Sc2InY2N5 (C2/m) was studied in HISS, where its theoretical smallest valence-to-conduction band gap at the same k-point equals 2.643 eV and its hole effective mass (harmonic mean over directions) equals 0.638 m_0.

Within r2SCAN+rVV10, P4/mmm FePt(101) on I4/mmm WSi2(110) is found to have a work of separation of 3.99 J/m^2, a minimum atom–atom distance between film and substrate of 2.57 angstrom and a ΔΦ (FePt relative to WSi2) of 0.51 eV.

Within HISS, Al1 As3 Ga3 N1 (No. 6) is found to have a mean atomic volume of 18.9 Å3/atom.

As2 O8 Pb1 Ti1 (No. 147) was studied in PBEsol, where its crystal density equals 5.471 g cm⁻³, its average nearest-neighbor distance equals 1.820 angstrom, its unit cell dimension a equals 5.099 angstrom, its unit-cell parameter c equals 7.183 angstrom and its average Pb-site bond length (12 nearest neighbors) equals 2.899 angstrom.